Simulation summary

1. β1-NiZn (P4/mmm): r2SCAN ΔH_f -0.25 eV atom⁻¹
2. triclinic Lu4Ni3O9 (P-1): r2SCAN ΔH_f -2.73 eV atom⁻¹
3. Heusler YCu2In (Fm-3m): PET-OMAD-S (machine-learned potential) ΔH_f -0.35 eV atom⁻¹
4. orthorhombic TaTiGe2Si2 (F222): PBEsol ΔH_f -0.50 eV atom⁻¹
5. orthorhombic KTlTe3 (Imm2): r²SCAN+rVV10 ΔH_f -0.53 eV atom⁻¹
6. tetragonal AgGa4 (P4/mmm): r²SCAN+rVV10 ΔH_f 0.12 eV atom⁻¹
7. orthorhombic SrTe2Br (Cmcm): r²SCAN+rVV10 ΔH_f -1.38 eV atom⁻¹
8. CrWN2 (P-6m2): LDA (remark: doubtful: it includes the strain energy of another functional's geometry) ΔH_f -0.73 eV atom⁻¹
9. cubic TiPdCu4 (F-43m): r2SCAN ΔH_f -0.21 eV atom⁻¹
10. orthorhombic Na4P2O7 (P212121): r2SCAN ΔH_f -2.42 eV atom⁻¹; vs experiment: formation enthalpy -3188 kJ/mol (298 K)
11. ullmannite nickel antimony sulfide: r2SCAN ΔH_f -0.35 eV atom⁻¹
12. rhombohedral LiBiTe2 (R-3m): r²SCAN+D4 ΔH_f -0.60 eV atom⁻¹
13. PtS (P42/m): r²SCAN+rVV10 ΔH_f -0.50 eV atom⁻¹; vs experiment: PtS (cooperite, P42/mmc): formation enthalpy -81.6 kJ/mol
14. tetragonal Cu4TiS4 (I-42m): r²SCAN+rVV10 ΔH_f -0.72 eV atom⁻¹
15. orthorhombic ScTaFe (Fmmm): MACE-MPA-0 (machine-learned potential) ΔH_f -0.07 eV atom⁻¹
16. RbMn4AsSe3 (Amm2): r²SCAN+rVV10 ΔH_f -0.88 eV atom⁻¹
17. CaRu2SiAs (P4/mmm): r²SCAN+rVV10 ΔH_f -0.76 eV atom⁻¹
18. NaLi2BN2 (I4mm): r2SCAN ΔH_f -0.86 eV atom⁻¹
19. monoclinic Ag2Cu2NiPdSn2 (Pm), m/n superlattice, m = 3, n = 3: PBEsol ΔH_f -0.08 eV atom⁻¹
20. Sr4PtBi2 (I-42d): PBE ΔH_f -0.82 eV atom⁻¹
21. orthorhombic NaCrTiO4 (Pmma): r2SCAN ΔH_f -2.71 eV atom⁻¹
22. cubic LiIn3I6 (Fm-3m): r²SCAN+rVV10 ΔH_f -0.61 eV atom⁻¹
23. hexagonal TlNiCl3 (P63/mmc): r2SCAN ΔH_f -1.13 eV atom⁻¹
24. orthorhombic NiHgIn4 (Cmmm): r2SCAN ΔH_f -0.07 eV atom⁻¹
25. trigonal Pb2SSe (P3m1): PBEsol ΔH_f -0.49 eV atom⁻¹
26. orthorhombic AlSbSe3 (Cmc21): r²SCAN+rVV10 ΔH_f -0.61 eV atom⁻¹
27. orthorhombic NaLiUO4 (Pmc21): r2SCAN ΔH_f -2.83 eV atom⁻¹
28. orthorhombic ThTeCl2 (Pnma): r2SCAN ΔH_f -2.07 eV atom⁻¹
29. rhombohedral Hf4ZrN5 (R-3m): r2SCAN (remark: doubtful: it includes the strain energy of another functional's geometry) ΔH_f -1.99 eV atom⁻¹
30. monoclinic MgNi11 (C2/m): r2SCAN ΔH_f 0.01 eV atom⁻¹
31. tetragonal NaLiCl2 (P4/mmm): r²SCAN+rVV10 ΔH_f -2.10 eV atom⁻¹
32. Ti3Pb (P63/mmc), no spin: r2SCAN ΔH_f -0.11 eV atom⁻¹